WSe$_{2}$ (0001) [P6$_{3}$/mmc] on top of Hf$_{2}$N$_{2}$S (0001) [P$\bar{3}$m1] by r²SCAN+rVV10 => work per unit area to separate the interface into two free surfaces 0.377 J/m^2, shortest interatomic distance across the interface 3.23 angstrom, dipole potential step across the interface -0.159 eV
Se$_{4}$TeZn$_{5}$ (I$\bar{4}$, No. 82) by HSE06 => calculated bandgap energy 2.24 eV
calcium magnesium fluoride CaMgF$_{4}$ (C2/c, No. 15), (22$\bar{1}$) slab by r2SCAN => specific surface energy 0.66 J/m^2
intermetallic YCu$_{2}$Al$_{2}$ (I4/mmm, No. 139) by r2SCAN => principal component of the electric field gradient at the aluminum site -0.85 ×10²¹ V/m², asymmetry parameter of the electric field gradient at Al 0.00, absolute value of the nuclear quadrupole coupling constant of aluminum 3.00 MHz, highest zero-field quadrupole resonance frequency of the Al nuclei 0.901 MHz